formula, symmetry, case, measured, theory, remark, result
K2Au, Fm-3m, -, -, DFT (r2SCAN), -, formation energy -0.19 eV per atom
Mo3ZrN4, "P-6m2, No. 187", -, -, SevenNet-0 (machine-learned potential), -, formation energy -0.61 eV per atom
BaSr2Ti2O7, "I4/mmm, No. 139", -, -, DFT (r2SCAN), -, formation energy -3.37 eV per atom
ZnSiN2, R-3m, "+1.6% biaxial strain in the (0001) plane, other dimensions held", -, DFT (LDA), -, electron band mass 0.43 mₑ
BaCdSnAs, "P4/nmm, No. 129", -, -, DFT (r2SCAN), -, net magnetization 0.00 μB per atom
PbSnHf2O6, "P4/mmm, No. 123", -, -, revPBE, -, formation energy -2.46 eV per atom
CdAs2O6, "P-31m, No. 162", +0.75% uniaxial strain along [0001], -, DFT (PBEsol), without LO-TO splitting, ω_max(Γ) 720 cm^-1
Na3SrAu, "P4mm, No. 99", -, -, r2SCAN+rVV10, -, formation energy -0.24 eV per atom
CeGeO4, I41/amd, -, -, DFT (r2SCAN), without LO-TO splitting, ω_max(Γ) 827 cm^-1
NaInSn6, "Fm-3m, No. 225", -, -, DFT (r2SCAN), -, net magnetization 0.00 μB per atom
Ga4Al3As7, "Cm, No. 8", "V_{As}⁰ center (site 7 of 7), 28-atom cell, from the pure elements", -, DFT (PBEsol), doubtful: it includes the strain energy of another functional's geometry, E_f 2.74 eV
BiInSeTe2, -, "2D form, two layers, parallel, Te over In", -, PET-OMAD-S+D3(BJ) (machine-learned potential), -, bilayer binding energy 0.660 J m-2
Na3FeF6, "Fm-3m, No. 225", -, -, r2SCAN+U, -, theoretical bandgap 3.99 eV
In6MoO12, "R-3, No. 148", -, -, DFT (r2SCAN), -, theoretical bandgap 2.72 eV
LiVI3, "R3c, No. 161", -, -, r2SCAN+rVV10, -, crystal density 4.97 g/cm³; formation energy with respect to competing phases 60 meV atom⁻¹; cohesive energy 3.18 eV per atom
WTa2Al9, "Fmmm, No. 69", -, -, DFT (PBEsol), -, cell parameter a 5.399 Å; cell length b 8.412 Å; lattice parameter c 16.20 Å; crystal density 7.120 g/cm³; mean distance to the closest neighbouring atom 2.690 Å; mean interatomic distance between tungsten and its 12 nearest neighbouring atoms 2.789 Å
(NF3)(BrF5), Cm, -, -, the Bethe-Salpeter equation for an X-ray absorption spectrum (on r2SCAN's bands), -, σ_abs at the first N K-edge XAS peak (BSE) 24.861 Mb
CaYRh4Sn2, "P4/mmm, No. 123", -, -, DFT (r2SCAN), -, highest magnetic moment on any atom 0.16 μ_B; volume magnetization μ0M 0.05 T; magnitude of the spin polarisation of the Fermi-level density of states 22 %
CuAuS, Cmme, -, -, DFT (r2SCAN), -, formation energy -0.13 eV per atom
Li3Sb, Fm-3m, "+1% uniaxial strain along [111], other dimensions held", "unstrained Li3Sb (β, Fm-3m): band gap = 1.25 eV", vdW-DF-cx, -, theoretical bandgap 0.75 eV
LiCuSbO4, "P2/c, No. 13", -, -, r2SCAN+D4, -, volume 11.2 A^3/atom
Sr2ZnO2Cl2, "I4/mmm, No. 139", -, -, r2SCAN+rVV10, -, crystal density 4.60 g/cm³; formation energy with respect to competing phases -1 meV atom⁻¹; cohesive energy 4.62 eV per atom
CsLiRu2As2, P4mm, -, -, r2SCAN+rVV10, -, net magnetization 0.00 μB per atom
rock-salt BaS, Fm-3m, at 3 GPa, "BaS (NaCl structure, Fm-3m) at ambient pressure: band gap = 3.81 eV (2 K, indirect, X-Gamma)", PBEsol0, -, theoretical bandgap 3.58 eV